Formula	Symmetry	Theory	Net moment [μB/atom]
TaGa₂	Cmcm	optB86b-vdW	0.00
Sr₂PuRuO₆	P2₁/c	r2SCAN+U	0.20